Calculated properties

1. orthorhombic MnHfN₂ [Pna2₁]: r²SCAN volume of the unit cell (16 atoms) 219.8 Å³, volume per atom 13.74 Å³
2. monoclinic MnZn₃Ga [C2/c]: r²SCAN volume of the unit cell (Z = 8) 580.0 Å³
3. triclinic WZn₃As₄ [P1̄]: r2SCAN+rVV10 volume of the unit cell 1178 Å³, number of formula units Z 8, volume per atom 18.40 Å³
4. monoclinic Fe₂AlGa₃ [C2]: r²SCAN volume of the unit cell 161.8 Å³, number of formula units Z 2
5. tetragonal AgCuSn₄ [P4/mmm]: r²SCAN volume of the unit cell (Z = 1) 143.2 Å³, volume per atom 23.86 Å³
6. cubic V [Im3̄m]: r2SCAN+rVV10 volume of the unit cell 26.42 Å³, number of atoms in the cell 2
7. orthorhombic PbSc₂S₄ [Pnma]: r²SCAN volume of the unit cell 607.3 Å³, number of atoms in the cell 28
8. PuSn2 [P6/mmm]: GGA-PBEsol volume of the unit cell (Z = 1) 74.35 Å³
9. trigonal GaSc₂N₃ [P3m1]: GGA-PBEsol volume of the unit cell (12 atoms) 149.3 Å³, volume per atom 12.45 Å³
10. tetragonal RbMnZnAs₂ [P4₂/mmc]: r²SCAN volume of the unit cell 245.8 Å³, number of formula units Z 2
11. orthorhombic Ba₂ZnP₂ [Ibam]: WC volume of the unit cell 555.3 Å³, number of atoms in the cell 20
12. Li3Fe3Sb2O12 [P1]: r²SCAN volume of the unit cell (20 atoms) 206.8 Å³
13. trigonal SrAg₂Se₂ [P3̄m1]: revTPSS volume of the unit cell 122.3 Å³, number of formula units Z 1
14. Ca2Hf7O16 [R-3]: PBE0 volume of the unit cell (hexagonal axes, 75 atoms) 915.8 Å³, volume per atom 12.21 Å³
15. orthorhombic Zn₃SeTe₂ [Imm2]: MACE-MPA-0 (machine-learned potential) volume of the unit cell (Z = 2) 331.8 Å³, volume per atom 27.65 Å³
16. triclinic InBr₂Cl [P1]: HSE06+D3(BJ) volume of the unit cell (Z = 2) 229.8 Å³, volume per atom 28.73 Å³
17. triclinic Pd₃P₂O₈ [P1̄]: GGA-PBEsol volume of the unit cell (13 atoms) 179.9 Å³
18. LaTh [P4/mmm]: r2SCAN+rVV10 volume of the unit cell 65.46 Å³, number of formula units Z 1, volume per atom 32.73 Å³
19. hexagonal Nb₄C₃As [P6₃/mmc]: r²SCAN volume of the unit cell (Z = 2) 203.7 Å³
20. rhombohedral Zr₆CI₁₂ [R3̄]: r2SCAN+rVV10 volume of the unit cell (hexagonal axes, 57 atoms) 1852 Å³, volume per atom 32.50 Å³
21. triclinic MoSbS₄ [P1̄]: r2SCAN+rVV10 volume of the unit cell 1618 Å³, number of formula units Z 12
22. β-HfMo₂O₈: HSE volume of the unit cell 572.1 Å³, number of formula units Z 4
23. cubic Nb₆RhPt [Pm3̄]: PET-OMAD-S (machine-learned potential) volume of the unit cell 134.3 Å³, number of atoms in the cell 8, volume per atom 16.79 Å³
24. TbInO3 [P63cm]: HSE volume of the unit cell (30 atoms) 422.7 Å³, volume per atom 14.09 Å³
25. Sr3CaZrO6 [R-3c]: r²SCAN volume of the unit cell (hexagonal axes, 66 atoms) 1008 Å³, volume per atom 15.27 Å³
26. rhombohedral V₂CAl [R3̄m]: r2SCAN+SOC volume of the unit cell (hexagonal axes, Z = 3) 144.9 Å³
27. zinc-blende GaP [F4̄3m]: DFT-LDA volume of the unit cell 160.5 Å³, number of formula units Z 4, volume per atom 20.07 Å³
28. orthorhombic Ba₅Nb₅O₁₇ [Immm]: GGA-PBEsol volume of the unit cell 773.3 Å³, number of formula units Z 2
29. Ga3Al2PSb4 [Cm]: PET-OMat-S (machine-learned potential) volume of the unit cell (20 atoms) 561.1 Å³, volume per atom 28.05 Å³
30. cubic Rb₂BiIO₆ [Fm3̄m]: r²SCAN volume of the unit cell (Z = 4) 605.7 Å³
31. KRhIn3 [Pm-3m]: r²SCAN volume of the unit cell 139.0 Å³, number of atoms in the cell 5, volume per atom 27.80 Å³
32. tetragonal LiTi₂Ni₃Sb₃ [I4̄m2]: GGA-PBE volume of the unit cell (Z = 2) 315.0 Å³